Simulation summary

r2SCAN run on ilmenite NaBiO3 (R-3, no. 148) finished: self-trapped hole level depth = 1.99 eV, EST (hole) = 0.67 eV